First-principles data

DFT-PBEsol gives In2S3 (R-3c) (-3% biaxial strain in the (11-20) plane, other dimensions held) an elastic strain energy of 23.15 meV/atom and a direction-averaged in-plane stress σ_ip (positive for tension) of -6.029 GPa.

DFT-r2SCAN predicts that NiPd3Al4 (P4/mmm) has a V/N of 14 A^3/atom.

DFT-r2SCAN predicts that Y₄RhIr₂ (R-3m) has an EFG V_zz (Rh) of -0.62 ×10²¹ V/m² and a rhodium electric field gradient (EFG) asymmetry parameter of 0.00.

r2SCAN+rVV10 predicts that CsAgS (Cmcm) has an energy above the ground-state hull of 0.0 meV/atom, a cohesive energy E_c of 3.15 eV/atom and a ρ_calc of 4.71 g/cm³.

HSE06+BSE predicts that RbCa2Cl5 (Immm) has a binding energy of the lowest Q = 0 exciton of 0.835 eV, a first bright exciton energy E_X of 5.510 eV and a 589 nm refractive index with excitonic contributions included of 1.814.

DFT-r2SCAN gives Fr₂TlEuF₆ (Fm-3m) an energy above the ground-state hull of 0.0 meV/atom, a ρ_calc of 6.51 g/cm³ and a formation enthalpy with spin-orbit coupling of -3.097 eV/atom.

r2SCAN shifted to the HSE06 gap gives Al₃O₄F (Cc) a refractive index in the long-wavelength limit of 1.65, an electronic dielectric constant of 2.71, a RI at 589 nm of 1.66, a zero-frequency electronic birefringence Δn(0) of 0.019, a Δn at 589 nm of 0.019 and an Abbe's number of 95.

r2SCAN+U and HSE06 gives Sr6YFe(BO3)6 (R-3) a wavenumber of the most intense infrared band of 1192 1/cm, an IR intensity of the most intense mode of 7789 km/mol, a total IR intensity of 24994 km/mol and a highest longitudinal-optic (LO) polar mode frequency of 1352 1/cm.

DFT-HSE06 gives FeSb₂Se₄ (C2/m) a calculated minimum vertical gap between the valence and conduction bands of 1.59 eV and a calculated E_g (with SOC) of 1.37 eV.

DFT-r2SCAN predicts that Ba₂Pd₂Sn (Immm) has a modulus of the palladium nuclear quadrupole coupling e²Qq/h of 159 MHz, a maximum palladium nuclear quadrupole resonance (NQR) frequency of 46.5 MHz, an EFG V_zz (Sn) of -9.04 ×10²¹ V/m² and a tin electric field gradient (EFG) asymmetry parameter of 0.24.

DFT-r2SCAN gives MgRhPdGa (F-43m) an enthalpy of formation of -0.7 eV/atom.

r2SCAN+rVV10 gives cubic Pt (100) deposited on tetragonal CdZnTe₂ (001) [zincblende (100)] a minimum interfacial distance of 2.53 Å and a dipole potential step across the interface of 1.15 eV.

DFT-r2SCAN gives Sr₂(NO₃)(OH)₃ (P-62m) (remark: signs depend on the cell's orientation) an electronic term of the EO tensor element r11 of 0.25 pm/V.

DFT-HSE06 predicts that KLiPuCl₆ (P-31c) has a calculated minimum vertical gap between the valence and conduction bands of 2.98 eV.

HSE03+SOC predicts that Ta3B4 (Immm) has a calculated energy band gap of 0.0 eV.

PET-MAD-S 1.6 (machine-learned potential) gives KNa₂Sb (Fm-3m) (+1.6% (001) biaxial strain) an elastic strain energy of 1.517 meV/atom and a direction-averaged in-plane stress σ_ip (positive for tension) of 0.541 GPa.

r2SCAN+rVV10 with HSE06 band edges predicts that Pm-3m CsBr(110) on F-43m GaSb(110) has a band offset VBM(CsBr) − VBM(GaSb) of -1.88 eV and a band offset CBM(CsBr) − CBM(GaSb) of 3.07 eV.

DFT-HSE06 gives Al vacancy in GaAlN2 (I-42d) a (2-/3-) charge transition level above the VBM of 2.97 eV and a (2-/3-) charge transition level below the CBM of 1.26 eV.

r2SCAN+rVV10 gives a-Sb–Se (18 at.% Sb and 82 at.% Se) (remark: a learned potential made the glass) a site-averaged Sb Born charge of 2.83 e and a site-averaged Se Born charge of -0.62 e.

DFT-r2SCAN gives Ba₂GdO₃Br (P4/nmm) an effective mass of electrons of 0.80 m0.

Measurements on Li3As (P63/mmc) find a formation enthalpy of -340 kJ/mol, or -0.881 eV/atom. BEEF-vdW predicts that trilithium arsenide (Li₃As) (P6₃/mmc) has an enthalpy of formation of -0.7 eV/atom.

HSE06 with spin–orbit coupling predicts that hole transport in magnesium wolframate (MgWO₄) (P2/c) has a thermopower at 600 K for a doping level of 1e+18 cm⁻³ of 739 μV/K, a thermopower at 600 K for a doping level of 1e+19 cm⁻³ of 541 μV/K, a thermopower at 600 K for a doping level of 1e+20 cm⁻³ of 347 μV/K and a thermopower at 600 K for a doping level of 1e+21 cm⁻³ of 180 μV/K.

optB86b-vdW predicts that BiSb (R3m) has a V/N of 33 A^3/atom.

PET-OMat-S (machine-learned potential) gives GeMo3C3Sn (Amm2) (remark: without LO-TO splitting) an ω_max(Γ) of 670 1/cm.

DFT-r2SCAN predicts that Sc₂Ni (Fd-3m) (remark: without LO-TO splitting) has an ω_max(Γ) of 272 1/cm.

r2SCAN+rVV10 predicts that C₁₅H₁₄O₄ (P-1) has an energy above the ground-state hull of 164 meV/atom, a cohesive energy E_c of 5.12 eV/atom and a ρ_calc of 1.39 g/cm³.

DFT-HSE06 gives SrYCd4 (I-4m2) a min. optical phonon freq. at Γ (imag. as negative) of 34.09 1/cm.

r2SCAN+rVV10 gives a-Sb–Te–Se (47 at.% Sb, 24 at.% Te and 29 at.% Se) (remark: a learned potential made the glass) a density d of 5.62 g/cm³.

r2SCAN+rVV10 shifted to the HSE06 gap predicts that BiXeF₉ (P-1) has a refractive index in the long-wavelength limit of 1.70, an electronic dielectric constant of 2.90, a RI at 589 nm of 1.74, a zero-frequency electronic birefringence Δn(0) of 0.223, a Δn at 589 nm of 0.240 and an Abbe's number of 25.

DFT-HSE06 gives ZnHfN₂ (I4₁/amd) a calculated minimum vertical gap between the valence and conduction bands of 2.86 eV, a calculated E_g (with SOC) of 2.14 eV and a calculated direct band gap with SOC of 2.76 eV.

r2SCAN with spin–orbit coupling gives V₂Ni₃Ir₄ (C2/m) a spin magnetization of 0.14 T.

r2SCAN+U predicts that CeP5O14 (Pmna) has a first-neighbor distance r(P–O) of 1.46 Å and a first-neighbor distance r(Ce–O) of 2.44 Å.